Formula & Space group & Method & Unit-cell volume [Å³] & Number of atoms in the cell & Volume per atom [Å³] \\
\hline
trigonal Al2PSb & P3m1 & PBE & 100.9 & 4 & 25.24 \\